{"formula": "Ca2CuAuZn4Sn2", "sg": "Amm2", "xc": "PBEsol", "N(E) within ~0.4 eV of E_F [states/eV per atom]": 0.407, "shear modulus (VRH average) [GPa]": 19.56, "aggregate Young's modulus Y (VRH) [GPa]": 53.56, "largest normal-mode wavenumber at the simulation cell's Brillouin-zone center [cm^-1]": 236.9, "ΔE_mix vs. I4mm CaAuZn2Sn and I4mm CaCuZn2Sn [meV/atom]": -3.281, "polycrystalline Poisson's ratio ν (Hill average)": 0.369}
{"formula": "Zr2InAl", "sg": "P4/mmm", "case": "neutral Zr vacancy, 32-atom cell", "xc": "r2SCAN", "remark": "doubtful: the average over energy may be far from the value at the Fermi level itself, and can even change the other way", "N(E) within ~0.4 eV of E_F [states/eV per atom]": 0.621}
{"formula": "HfTiAu2", "sg": "C2/m, #12", "xc": "HISS", "N(E) within ~0.4 eV of E_F [states/eV per atom]": 0.329, "spin polarization near the Fermi level [%]": -5.21, "largest single-site spin moment (m_max) [Bohr magnetons]": 1.397, "ΔE_mix vs. Pmma TiAu and Pmma HfAu [meV/atom]": -110.7}
{"formula": "YCo2In", "sg": "Pmma", "xc": "r2SCAN", "N(E) within ~0.4 eV of E_F [states/eV per atom]": 0.691, "spin polarization near the Fermi level [%]": -33.24, "largest single-site spin moment (m_max) [Bohr magnetons]": 1.888}
{"formula": "AgCu4Sn", "sg": "F-43m, #216", "case": "neutral Ag vacancy, 24-atom supercell", "xc": "r2SCAN", "N(E) within ~0.4 eV of E_F [states/eV per atom]": 0.387}
{"formula": "In2AsP", "sg": "P4/nmm, #129", "case": "superlattice period 2 + 2", "xc": "rSCAN", "N(E) within ~0.4 eV of E_F [states/eV per atom]": 0.481}
{"formula": "HfV3Ga2N2", "sg": "P3m1", "xc": "LDA", "N(E) within ~0.4 eV of E_F [states/eV per atom]": 0.691}
{"formula": "anti-CdI2-type Ta2C", "case": "Cl-on-C substitution, 25% Cl-doped", "xc": "LDA", "N(E) within ~0.4 eV of E_F [states/eV per atom]": 0.475}
{"formula": "L12 Ni3Sn", "sg": "Pm-3m", "case": "Ti substituting for Sn, 12.5% Ti", "xc": "r2SCAN+rVV10", "N(E) within ~0.4 eV of E_F [states/eV per atom]": 0.721}
{"formula": "Zr5Ru", "sg": "P4/mmm, #123", "case": "neutral Zr vacancy (site 1 of 3), 24-atom supercell", "xc": "r2SCAN", "remark": "doubtful: the average over energy may be far from the value at the Fermi level itself, and can even change the other way", "N(E) within ~0.4 eV of E_F [states/eV per atom]": 1.066}
{"formula": "SrPdIn4", "sg": "P21/m, #11", "case": "Ca-on-Sr substitution, on 1 of 4 sublattice sites", "xc": "HSE06", "remark": "doubtful", "N(E) within ~0.4 eV of E_F [states/eV per atom]": 0.339}
{"formula": "CoPtSi4", "sg": "P4/mmm, #123", "xc": "r2SCAN", "remark": "doubtful", "N(E) within ~0.4 eV of E_F [states/eV per atom]": 0.242}
{"formula": "WPt6Au", "sg": "P4/mmm, #123", "case": "Pd-on-Au substitution, on 1 of 4 sublattice sites", "xc": "PBEsol", "N(E) within ~0.4 eV of E_F [states/eV per atom]": 0.767}
{"formula": "PdPt3Ge2", "sg": "Pmc21", "xc": "HISS", "N(E) within ~0.4 eV of E_F [states/eV per atom]": 0.139}
{"formula": "Sr3Mg2In9", "sg": "C2/m", "case": "neutral B interstitial, 28-atom cell", "xc": "r2SCAN+SOC", "N(E) within ~0.4 eV of E_F [states/eV per atom]": 0.327}
{"formula": "CaTi2O4", "sg": "Cmcm, #63", "case": "-0.5% biaxial strain parallel to (001)", "xc": "r2SCAN", "N(E) within ~0.4 eV of E_F [states/eV per atom]": 0.422, "elastic strain energy [meV/atom]": 0.685, "mean in-plane normal stress in the tension-positive convention [GPa]": -1.731}
{"formula": "MoSn3S6Se2", "sg": "C2/m, #12", "xc": "AM05", "N(E) within ~0.4 eV of E_F [states/eV per atom]": 0.529}
{"formula": "Ta6W6S12SbTe11", "sg": "P31m, #157", "xc": "r2SCAN+D3(BJ)", "N(E) within ~0.4 eV of E_F [states/eV per atom]": 0.478}
{"formula": "W5Cu", "sg": "Cmmm, #65", "xc": "HISS", "N(E) within ~0.4 eV of E_F [states/eV per atom]": 0.488}
{"formula": "CaCu5-type YCo5", "xc": "LDA", "N(E) within ~0.4 eV of E_F [states/eV per atom]": 1.539, "spin polarization near the Fermi level [%]": -59.47, "largest single-site spin moment (m_max) [Bohr magnetons]": 1.421, "measured": "ordered moment 1.74 μB (CaCu5 type, for Co, neutron diffraction)"}
{"formula": "Fe6CoPd3Ni2", "sg": "P4mm", "case": "Cu substituting for Pd (site 3 of 3), 8.33% Cu", "xc": "r2SCAN+rVV10", "N(E) within ~0.4 eV of E_F [states/eV per atom]": 0.659, "spin polarization near the Fermi level [%]": -60.90, "net magnetic moment of the simulation cell (spin only) [Bohr magnetons]": 90.05, "largest single-site spin moment (m_max) [Bohr magnetons]": 3.215}
{"formula": "HfZrTi6N8", "sg": "Fmmm", "case": "+4.5% shear strain between [100] and [010]", "xc": "mBEEF", "N(E) within ~0.4 eV of E_F [states/eV per atom]": 0.399}
{"formula": "Sr3TiAl2O9", "sg": "P-3m1, #164", "xc": "PBEsol", "N(E) within ~0.4 eV of E_F [states/eV per atom]": 0.556}
{"formula": "IrRhCuSi", "sg": "F-43m, #216", "xc": "AM05", "N(E) within ~0.4 eV of E_F [states/eV per atom]": 0.440}
{"formula": "Ba2ScZrO6", "sg": "Fm-3m", "xc": "LDA", "N(E) within ~0.4 eV of E_F [states/eV per atom]": 0.722}
{"formula": "Nb4Se3S5", "sg": "P3m1", "xc": "LDA", "N(E) within ~0.4 eV of E_F [states/eV per atom]": 0.554}
{"formula": "TiMoN", "sg": "P4/nmm, #129", "case": "W-on-Mo substitution, on 1 of 8 sublattice sites", "xc": "BLYP", "N(E) within ~0.4 eV of E_F [states/eV per atom]": 0.570}
{"formula": "Ag8Al", "sg": "I4/mmm", "xc": "vdW-DF2", "N(E) within ~0.4 eV of E_F [states/eV per atom]": 0.298}
{"formula": "TiW", "sg": "R3", "xc": "WC", "N(E) within ~0.4 eV of E_F [states/eV per atom]": 1.080}
{"formula": "ZrSnPtSe3Te3", "sg": "Cm, #8", "case": "+1.6% biaxial strain parallel to (100)", "xc": "r2SCAN+rVV10", "N(E) within ~0.4 eV of E_F [states/eV per atom]": 0.197}
{"formula": "Ru9Ir7", "sg": "P3m1, #156", "case": "Au-on-Ru substitution (site 8 of 9), 11.1% Au-doped", "xc": "HSE06", "N(E) within ~0.4 eV of E_F [states/eV per atom]": 0.694}
{"formula": "Ta2PdSi2", "sg": "Immm, #71", "xc": "r2SCAN", "N(E) within ~0.4 eV of E_F [states/eV per atom]": 0.284, "largest normal-mode wavenumber at the simulation cell's Brillouin-zone center [cm^-1]": 503.9}